DFT results

| compound | symmetry | method | result |
|---|---|---|---|
| tetragonal YPd2B2C | I4/mmm | r2SCAN meta-GGA | Y 4d partial density of states at the Fermi level per eV per Y atom 0.77; Pd 4d partial density of states at the Fermi level per eV per Pd atom 0.39; B 2p partial density of states at the Fermi level per eV per B atom 0.31; C 2p partial density of states at the Fermi level per eV per C atom 0.13 |
| tetragonal La2Ir4GaSi3 | P-4m2 | r2SCAN meta-GGA | La 5d partial density of states at the Fermi level per eV per La atom 0.75; La 4f partial density of states at the Fermi level per eV per La atom 0.10; Ir 5d partial density of states at the Fermi level per eV per Ir atom 0.44; Ga 4s partial density of states at the Fermi level per eV per Ga atom 0.042; Ga 4p partial density of states at the Fermi level per eV per Ga atom 0.52; Si 3p partial density of states at the Fermi level per eV per Si atom 0.40 |
| cubic NbMnFeGe | F-43m | r2SCAN meta-GGA | Nb 4d partial density of states at the Fermi level per eV per Nb atom 0.26; Mn 3d partial density of states at the Fermi level per eV per Mn atom 0.55; Fe 3d partial density of states at the Fermi level per eV per Fe atom 0.50; Ge 4s partial density of states at the Fermi level per eV per Ge atom 0.011; Ge 4p partial density of states at the Fermi level per eV per Ge atom 0.088 |
| monoclinic Ca3LaIr2 | C2/m | r2SCAN meta-GGA | Ca 3d partial density of states at the Fermi level per eV per Ca atom 0.32; La 5d partial density of states at the Fermi level per eV per La atom 0.52; La 4f partial density of states at the Fermi level per eV per La atom 0.059; Ir 5d partial density of states at the Fermi level per eV per Ir atom 0.29 |
| Ag4ZnGa2 | Immm | r2SCAN meta-GGA | Ag 4d partial density of states at the Fermi level per eV per Ag atom 0.041; Zn 3d partial density of states at the Fermi level per eV per Zn atom 0.004; Ga 4s partial density of states at the Fermi level per eV per Ga atom 0.098; Ga 4p partial density of states at the Fermi level per eV per Ga atom 0.30 |
| orthorhombic Ba2IrZn | Amm2 | r2SCAN meta-GGA | Ba 5d partial density of states at the Fermi level per eV per Ba atom 0.59; Ir 5d partial density of states at the Fermi level per eV per Ir atom 0.42; Zn 3d partial density of states at the Fermi level per eV per Zn atom 0.012 |
| tetragonal VMo2Cr | P4/mmm | r2SCAN meta-GGA | V 3d partial density of states at the Fermi level per eV per V atom 0.45; Mo 4d partial density of states at the Fermi level per eV per Mo atom 0.30; Cr 3d partial density of states at the Fermi level per eV per Cr atom 0.54 |
| hexagonal La2CoSi3 | P6/mmm | r2SCAN meta-GGA | La 5d partial density of states at the Fermi level per eV per La atom 0.51; La 4f partial density of states at the Fermi level per eV per La atom 0.063; Co 3d partial density of states at the Fermi level per eV per Co atom 1.18; Si 3p partial density of states at the Fermi level per eV per Si atom 0.16 |